Simulation summary

[WC] Zr4SSeTe6 [Pm, No. 6] (remark: doubtful: it includes the strain energy of another functional's geometry): E_f = -0.95 eV atom⁻¹
[r²SCAN] Ga4Zr2SnO12 [C2/m, No. 12]: E_f = -2.53 eV atom⁻¹
[r²SCAN+rVV10] KMn4AsSe3 [Cmcm, No. 63]: E_f = -0.88 eV atom⁻¹
[LDA] Heusler TiAu2In: E_f = -0.36 eV atom⁻¹